compound	space group	method	result
kanonaite (AlMnSiO5)	-	r2SCAN+U	mean Bader charge on manganese atoms 1.86 e; mean Bader charge on aluminum atoms 2.60 e; mean Bader charge on silicon atoms 3.33 e; mean Bader charge on oxygen atoms -1.56 e
tetragonal ZnCo4Ti5	P4/mmm	r2SCAN	mean Bader charge on titanium atoms 1.27 e; mean Bader charge on cobalt atoms -1.33 e; mean Bader charge on zinc atoms -1.03 e